crystal, space group, system, theory, result
InTe, "R3m, No. 160", calculated at 600 K, r2SCAN+rVV10, phonon thermal conductivity (κph) 2.3 W/m·K; lattice thermal conductivity κ_pure of isotopically pure material 2.3 W/m·K; lattice thermal conductivity κL for 100 nm grains 1.5 W/m·K; lattice thermal diffusivity (D_lat) 2.0 mm²/s; CV/V 1.15 MJ/(m³ K); specific-heat-weighted anharmonic phonon linewidth in percent of frequency 2.9
Mg2InCr3S8, "R-3m, No. 166", calculated at 600 K, r²SCAN, phonon thermal conductivity (κph) 5.6 W/m·K; lattice thermal conductivity κ_pure of isotopically pure material 5.6 W/m·K; lattice thermal conductivity κL for 100 nm grains 3.4 W/m·K; lattice thermal diffusivity (D_lat) 2.7 mm²/s; CV/V 2.03 MJ/(m³ K); specific-heat-weighted anharmonic phonon linewidth in percent of frequency 1.6
ErBi2O4I, P4/mmm, at 300 K, r²SCAN, phonon thermal conductivity (κph) 5.3 W/m·K; lattice thermal conductivity κ_pure of isotopically pure material 5.3 W/m·K; lattice thermal conductivity κL for 100 nm grains 4.0 W/m·K; lattice thermal diffusivity (D_lat) 2.7 mm²/s; CV/V 1.95 MJ/(m³ K); specific-heat-weighted anharmonic phonon linewidth in percent of frequency 3.2
Zn4InGaO7, P63/mmc, at 300 K, r²SCAN, phonon thermal conductivity (κph) 23 W/m·K; lattice thermal conductivity κ_pure of isotopically pure material 25 W/m·K; lattice thermal conductivity κL for 100 nm grains 12 W/m·K; lattice thermal diffusivity (D_lat) 8.4 mm²/s; CV/V 2.78 MJ/(m³ K); specific-heat-weighted anharmonic phonon linewidth in percent of frequency 1.2
βII-Li2ZnSiO4, -, calculated at 600 K, r²SCAN, κL along a 8.1 W/m·K; κph ∥ b 4.7 W/m·K; lattice thermal conductivity κl in the c direction 7.3 W/m·K
half-Heusler LiZnP, -, calculated at 300 K, r²SCAN, phonon thermal conductivity (κph) 9.0 W/m·K; lattice thermal conductivity κ_pure of isotopically pure material 9.2 W/m·K; lattice thermal conductivity κL for 100 nm grains 4.1 W/m·K; lattice thermal diffusivity (D_lat) 3.9 mm²/s; CV/V 2.32 MJ/(m³ K); specific-heat-weighted anharmonic phonon linewidth in percent of frequency 2.9
CuZnMnSnSe4, "I-4, No. 82", calculated at 300 K, r2SCAN+rVV10, phonon thermal conductivity (κph) 1.2 W/m·K; lattice thermal conductivity κ_pure of isotopically pure material 1.2 W/m·K; lattice thermal conductivity κL for 100 nm grains 0.99 W/m·K; lattice thermal diffusivity (D_lat) 0.74 mm²/s; CV/V 1.62 MJ/(m³ K); specific-heat-weighted anharmonic phonon linewidth in percent of frequency 3.6
Sr7Os4O19, "C2/m, No. 12", calculated at 600 K, r²SCAN, κL along a 0.96 W/m·K; κph ∥ b 1.4 W/m·K; lattice thermal conductivity κl in the c direction 1.2 W/m·K
BaY2CuO5, "Pnma, No. 62", calculated at 300 K, r²SCAN, phonon thermal conductivity (κph) 3.9 W/m·K; lattice thermal conductivity κ_pure of isotopically pure material 3.9 W/m·K; lattice thermal conductivity κL for 100 nm grains 2.8 W/m·K; lattice thermal diffusivity (D_lat) 1.5 mm²/s; CV/V 2.53 MJ/(m³ K); specific-heat-weighted anharmonic phonon linewidth in percent of frequency 2.2
Ca4LuO(BO3)3, Cm, at 300 K, r²SCAN, phonon thermal conductivity (κph) 1.8 W/m·K; CV/V 2.34 MJ/(m³ K)
Ca2MoO4, Pbca, at 600 K, r2SCAN+U, phonon thermal conductivity (κph) 3.2 W/m·K; lattice thermal conductivity κ_pure of isotopically pure material 3.2 W/m·K; lattice thermal conductivity κL for 100 nm grains 2.7 W/m·K; lattice thermal diffusivity (D_lat) 1.1 mm²/s; CV/V 2.95 MJ/(m³ K); specific-heat-weighted anharmonic phonon linewidth in percent of frequency 4.6
SrWN3, "C2/m, No. 12", calculated at 600 K, r²SCAN, κL along a 2.7 W/m·K; κph ∥ b 5.3 W/m·K; lattice thermal conductivity κl in the c direction 3.8 W/m·K
NaLi3GeO4, I41/a, at 300 K, r²SCAN, phonon thermal conductivity (κph) 1.9 W/m·K; lattice thermal conductivity κ_pure of isotopically pure material 1.9 W/m·K; lattice thermal conductivity κL for 100 nm grains 1.7 W/m·K; lattice thermal diffusivity (D_lat) 0.67 mm²/s; CV/V 2.86 MJ/(m³ K); specific-heat-weighted anharmonic phonon linewidth in percent of frequency 4.5
KSmS2, "R-3m, No. 166", calculated at 600 K, r2SCAN+rVV10, phonon thermal conductivity (κph) 2.2 W/m·K; lattice thermal conductivity κ_pure of isotopically pure material 2.3 W/m·K; lattice thermal conductivity κL for 100 nm grains 1.8 W/m·K; lattice thermal diffusivity (D_lat) 1.5 mm²/s; CV/V 1.53 MJ/(m³ K); specific-heat-weighted anharmonic phonon linewidth in percent of frequency 3.4
Cd2BeO3, "Cmc21, No. 36", calculated at 300 K, r²SCAN, phonon thermal conductivity (κph) 5.7 W/m·K; lattice thermal conductivity κ_pure of isotopically pure material 5.8 W/m·K; lattice thermal conductivity κL for 100 nm grains 3.4 W/m·K; lattice thermal diffusivity (D_lat) 2.2 mm²/s; CV/V 2.59 MJ/(m³ K); specific-heat-weighted anharmonic phonon linewidth in percent of frequency 2.5
GaCrF6, "R-3, No. 148", calculated at 300 K, r2SCAN+U, phonon thermal conductivity (κph) 13 W/m·K; lattice thermal conductivity κ_pure of isotopically pure material 13 W/m·K; lattice thermal conductivity κL for 100 nm grains 9.2 W/m·K; lattice thermal diffusivity (D_lat) 4.7 mm²/s; CV/V 2.86 MJ/(m³ K); specific-heat-weighted anharmonic phonon linewidth in percent of frequency 1.6
Na2AgP2O7, C2/c, at 300 K, r²SCAN, κL along a 1.5 W/m·K; κph ∥ b 1.3 W/m·K; lattice thermal conductivity κl in the c direction 1.8 W/m·K
Cd2Sn2SbP3, "C2, No. 5", calculated at 600 K, r2SCAN+rVV10, phonon thermal conductivity (κph) 3.6 W/m·K; lattice thermal conductivity κ_pure of isotopically pure material 3.6 W/m·K; lattice thermal conductivity κL for 100 nm grains 1.9 W/m·K; lattice thermal diffusivity (D_lat) 2.4 mm²/s; CV/V 1.49 MJ/(m³ K); specific-heat-weighted anharmonic phonon linewidth in percent of frequency 2.2
CsAlF4, "P-62m, No. 189", calculated at 300 K, r²SCAN, κL along a 0.59 W/m·K; κph ∥ b 0.59 W/m·K; lattice thermal conductivity κl in the c direction 4.2 W/m·K
inverse spinel Zn2SnO4, Imma, at 600 K, r²SCAN, κL along a 5.6 W/m·K; κph ∥ b 7.0 W/m·K; lattice thermal conductivity κl in the c direction 5.4 W/m·K
perovskite YGaO3, -, calculated at 600 K, r²SCAN, phonon thermal conductivity (κph) 3.8 W/m·K; lattice thermal conductivity κ_pure of isotopically pure material 3.8 W/m·K; lattice thermal conductivity κL for 100 nm grains 3.1 W/m·K; lattice thermal diffusivity (D_lat) 1.1 mm²/s; CV/V 3.53 MJ/(m³ K); specific-heat-weighted anharmonic phonon linewidth in percent of frequency 5.2
Cu2Al2Te3Se, C2, at 600 K, r2SCAN+rVV10, κL along a 3.8 W/m·K; κph ∥ b 3.5 W/m·K; lattice thermal conductivity κl in the c direction 3.7 W/m·K
V5S8, C2/m, at 300 K, r²SCAN, phonon thermal conductivity (κph) 6.8 W/m·K; lattice thermal conductivity κ_pure of isotopically pure material 6.8 W/m·K; lattice thermal conductivity κL for 100 nm grains 4.3 W/m·K; lattice thermal diffusivity (D_lat) 3.3 mm²/s; CV/V 2.09 MJ/(m³ K); specific-heat-weighted anharmonic phonon linewidth in percent of frequency 1.1
Na5InS4, P21/m, at 300 K, r²SCAN, κL along a 0.86 W/m·K; κph ∥ b 0.97 W/m·K; lattice thermal conductivity κl in the c direction 0.90 W/m·K
Y3BiS6, "R-3, No. 148", calculated at 600 K, r2SCAN+rVV10, κL along a 1.7 W/m·K; κph ∥ b 1.7 W/m·K; lattice thermal conductivity κl in the c direction 1.7 W/m·K
MgZr(BO3)2, "R-3, No. 148", calculated at 300 K, r²SCAN, κL along a 9.9 W/m·K; κph ∥ b 9.9 W/m·K; lattice thermal conductivity κl in the c direction 7.8 W/m·K
PtCr2O6, "Pnnm, No. 58", calculated at 300 K, r2SCAN+U, κL along a 18 W/m·K; κph ∥ b 36 W/m·K; lattice thermal conductivity κl in the c direction 31 W/m·K
Ho2S3, "Pnma, No. 62", calculated at 300 K, r²SCAN, phonon thermal conductivity (κph) 3.5 W/m·K; lattice thermal conductivity κ_pure of isotopically pure material 3.5 W/m·K; lattice thermal conductivity κL for 100 nm grains 2.5 W/m·K; lattice thermal diffusivity (D_lat) 1.9 mm²/s; CV/V 1.81 MJ/(m³ K); specific-heat-weighted anharmonic phonon linewidth in percent of frequency 1.8
Rb2Ti(IO3)6, "R-3, No. 148", calculated at 300 K, r²SCAN, phonon thermal conductivity (κph) 1.2 W/m·K; lattice thermal conductivity κ_pure of isotopically pure material 1.2 W/m·K; lattice thermal conductivity κL for 100 nm grains 1.0 W/m·K; lattice thermal diffusivity (D_lat) 0.58 mm²/s; CV/V 2.02 MJ/(m³ K); specific-heat-weighted anharmonic phonon linewidth in percent of frequency 3.3
Rb4SnO4, "P-1, No. 2", calculated at 300 K, r²SCAN, phonon thermal conductivity (κph) 0.81 W/m·K; lattice thermal conductivity κ_pure of isotopically pure material 0.81 W/m·K; lattice thermal conductivity κL for 100 nm grains 0.73 W/m·K; lattice thermal diffusivity (D_lat) 0.50 mm²/s; CV/V 1.63 MJ/(m³ K); specific-heat-weighted anharmonic phonon linewidth in percent of frequency 6.8
NZP-type RbHf2(PO4)3, -, calculated at 300 K, r²SCAN, phonon thermal conductivity (κph) 1.4 W/m·K; lattice thermal conductivity κ_pure of isotopically pure material 1.4 W/m·K; lattice thermal conductivity κL for 100 nm grains 1.2 W/m·K; lattice thermal diffusivity (D_lat) 0.71 mm²/s; CV/V 1.90 MJ/(m³ K); specific-heat-weighted anharmonic phonon linewidth in percent of frequency 4.1
sederholmite (NiSe), -, calculated at 600 K, r²SCAN, phonon thermal conductivity (κph) 2.5 W/m·K; lattice thermal conductivity κ_pure of isotopically pure material 2.6 W/m·K; lattice thermal conductivity κL for 100 nm grains 2.3 W/m·K; lattice thermal diffusivity (D_lat) 1.0 mm²/s; CV/V 2.53 MJ/(m³ K); specific-heat-weighted anharmonic phonon linewidth in percent of frequency 4.7